* Na3VO4 (I-42m): DFT-PBEsol unit-cell volume (Z = 2) 235.9 Å³